1. Y₂AuGa₃ (P3m1, #156): r2SCAN V/N 21 Å³/atom
2. Zr₂VCo (Pnma, #62): r2SCAN theoretical E_gap 0.0 eV